{"formula": "orthorhombic Er4 Ni3 Si1 (001)", "sg": "Pmm2", "case": "spin-restricted", "xc": "r²SCAN", "specific surface energy [J/m2]": 0.96}
{"formula": "tetragonal Ca1 Co4 Ge2 Sn4", "sg": "I-42m", "xc": "r²SCAN", "magnon bandwidth [meV]": 46}
{"formula": "tetragonal barium tritelluride (BaTe3)", "sg": "P-421m", "case": "hole-type charge carriers", "xc": "HSE06 + spin-orbit coupling", "Seebeck coefficient at 900 K and a carrier concentration of 1e+18 cm⁻³ [μV/K]": 770, "Seebeck coefficient at 900 K and a carrier concentration of 1e+19 cm⁻³ [μV/K]": 587, "Seebeck coefficient at 900 K and a carrier concentration of 1e+20 cm⁻³ [μV/K]": 389, "Seebeck coefficient at 900 K and a carrier concentration of 1e+21 cm⁻³ [μV/K]": 193}
{"formula": "hexagonal Ga1 N5 Sr6", "sg": "P63/mcm", "case": "hole-type charge carriers", "xc": "HSE06 + spin-orbit coupling", "Seebeck coefficient at 600 K and a carrier concentration of 1e+18 cm⁻³ [μV/K]": 726, "Seebeck coefficient at 600 K and a carrier concentration of 1e+19 cm⁻³ [μV/K]": 528, "Seebeck coefficient at 600 K and a carrier concentration of 1e+20 cm⁻³ [μV/K]": 332, "Seebeck coefficient at 600 K and a carrier concentration of 1e+21 cm⁻³ [μV/K]": 154}
{"formula": "monoclinic F5 Pd1 Zn1 (11-1)", "sg": "C2/c", "case": "Zn termination above 2 F", "xc": "r²SCAN", "specific surface energy [J/m2]": 0.38}
{"formula": "GdPtBi", "sg": "F-43m", "xc": "r2SCAN+rVV10", "calculated band gap with SOC [eV]": 0.00}
{"formula": "HfTiN2", "sg": "P63/mmc", "case": "neutral N interstitial, 32-atom cell", "xc": "WC", "near-Fermi-level density of states (DOS, window half-width ≈ 0.4 eV) [states/eV per atom]": 0.180}
{"formula": "MnGeF6", "sg": "P-1", "xc": "HSE", "transverse elastic wave velocity in the polycrystal [km s⁻¹]": 2.531, "elastic-constant Debye temperature TD [K]": 341.7}
{"formula": "orthorhombic Br2 Cl3 Np1", "sg": "Imm2", "xc": "r2SCAN+rVV10", "band center ε_3p − E_VBM of occupied Cl states [eV]": -2.11}
{"formula": "Pb2SnTiO6", "sg": "Fm-3m", "case": "+2.25% biaxial strain in the (001) plane", "xc": "HSE", "calculated band-gap energy [eV]": 3.37}
{"formula": "Ag3NSeO3", "sg": "R3c", "case": "interstitial Ag, in equilibrium with the phases into which the crystal would decompose", "xc": "r2SCAN with HSE06 band edges", "E_form at the VBM (q = 0) [eV]": 1.88}
{"formula": "trigonal As1 Ba1 Cd2 P1", "sg": "P3m1", "xc": "r2SCAN+rVV10", "Vzz(Ba) [×10²¹ V/m²]": -1.86, "EFG asymmetry parameter η at the Ba site": 0.00, "Ba quadrupolar coupling constant CQ (absolute value) [MHz]": 10.6, "highest-frequency Ba NQR line [MHz]": 5.32, "Vzz(As) [×10²¹ V/m²]": -0.98, "EFG asymmetry parameter η at the As site": 0.00}